monoclinic Na<sub>2</sub>NpPuN<sub>4</sub> (#10) was studied in r²SCAN, where its elastic constant (C11) equals 102 GPa, its elastic constant (C12) equals 46.5 GPa, its elastic constant (C13) equals 42.7 GPa, its elastic constant (C22) equals 267 GPa, its elastic constant (C23) equals 91.9 GPa and its elastic constant (C33) equals 260 GPa.
Sc11Nb3O24 (P1) was studied in r²SCAN, where its elastic constant (C45) equals 9.7 GPa, its elastic constant (C46) equals 9.8 GPa and its elastic constant (C56) equals 16.2 GPa.
orthorhombic CaInF<sub>5</sub> (#71) was studied in r²SCAN, where its elastic constant (C44) equals 4.3 GPa, its elastic constant (C55) equals 11.8 GPa and its elastic constant (C66) equals 25.7 GPa.
orthorhombic Sc<sub>6</sub>CuAl<sub>5</sub> (#65) was studied in r²SCAN, where its elastic constant (C44) equals 88.7 GPa, its elastic constant (C55) equals 92.3 GPa and its elastic constant (C66) equals 11.2 GPa.